Calculated properties

According to DFT-r2SCAN, Al6AsN5 [Cm] has a unit cell volume of 287.6 Å³ and a number of atoms in the cell of 24.
At the MACE-MPA-0 (machine-learned potential) level, Zn$_{3}$P$_{2}$O$_{8}$ [C2/c] shows a unit cell volume of 718.3 Å³ and a number of atoms in the cell of 52.
At the r2SCAN+U+rVV10 level, the bismuth titanium oxide BiTi$_{2}$O$_{5}$ [C2/m] shows a unit cell volume (Z = 4) of 444.5 Å³ and a volume per atom of 13.89 Å³.
At the DFT-HSE06 level, HgZn$_{2}$Se$_{2}$Te [Cm] shows a volume of the unit cell (12 atoms) of 324.1 Å³.
At the r2SCAN+SOC level, NaCuI6 [P-1] shows a volume of the unit cell of 345.2 Å³ and a number of formula units Z of 1.
According to PET-OMat-S (machine-learned potential), the Nb-W-Mo compound NbWMo$_{2}$ [Cmm2] has a cell volume V (Z = 2) of 131.6 Å³.
At the DFT-r2SCAN level, the yttrium silver oxide YAgO [P4/nmm] shows a unit-cell volume (6 atoms) of 110.4 Å³ and a volume per atom of 18.41 Å³.
According to rSCAN, KAgSnCl6 [P312] has a unit cell volume of 266.5 Å³ and a number of formula units Z of 1.
According to MACE-MPA-0 (machine-learned potential), Sc$_{3}$YSi$_{6}$N$_{8}$O$_{6}$ [Cm] has a volume of the unit cell of 554.5 Å³ and a number of formula units Z of 2.
At the DFT-r2SCAN level, the calcium scandium germanide Ca$_{2}$Sc$_{3}$Ge$_{3}$ [P6$_{3}$/mcm] shows a unit cell volume (16 atoms) of 366.6 Å³.
According to BEEF-vdW, half-Heusler TiPtGe [F-43m] has a cell volume (Z = 4) of 216.8 Å³.
According to DFT-PBEsol, Si$_{7}$C [Cm] has a cell volume of 282.7 Å³ and a number of formula units Z of 2.
At the PET-OMat-S (machine-learned potential) level, FeGa5 [I4/mcm] shows a cell volume (24 atoms) of 390.6 Å³ and a volume per atom of 16.28 Å³.
According to PBE+U, cubic perovskite strontium titanium trioxide has a unit cell volume of 61.40 Å³ and a number of atoms in the cell of 5.
At the DFT-r2SCAN level, Zr5Mn7 [P-1] shows a unit cell volume (12 atoms) of 211.4 Å³ and a volume per atom of 17.62 Å³.
At the PET-OMat-S (machine-learned potential) level, scheelite-type lutetium vanadate shows a conventional cell volume (Z = 4) of 277.6 Å³.